Within DFT (PBE), tetragonal MoO2 is found to have a cell volume V of 69.80 Å³ and a number of formula units Z of 2.
Within DFT (PBEsol), Pd4AgAu3Zn2 in Amm2, #38 is found to have a cell volume V of 302.3 Å³, a number of formula units Z of 2 and a volume per atom of 15.12 Å³.
Ti3Ru3OsSb2 in R3m, #160 was studied in DFT (r2SCAN), where its cell volume V (hexagonal axes) equals 440.9 Å³ and its number of formula units Z equals 3.
Within DFT (r2SCAN), Cu7Ga in Fm-3m, #225 is found to have a cell volume V of 376.0 Å³, a number of atoms in the cell of 32 and a volume per atom of 11.75 Å³.
Within DFT (r2SCAN), Ti4FeCo3 in P4/mmm, #123 is found to have a cell volume V (Z = 1) of 106.4 Å³.
Within DFT (r2SCAN), MgPb3S2Se2 in R-3m, #166 is found to have a cell volume V (hexagonal axes, 24 atoms) of 616.9 Å³.
Ag3PS4 in Pmn21 was studied in MACE-MPA-0 (machine-learned potential), where its cell volume V equals 355.5 Å³ and its number of formula units Z equals 2.
Y3Te2S2 in C2/m, #12 was studied in r2SCAN+rVV10, where its cell volume V equals 386.5 Å³, its number of atoms in the cell equals 14 and its volume per atom equals 27.61 Å³.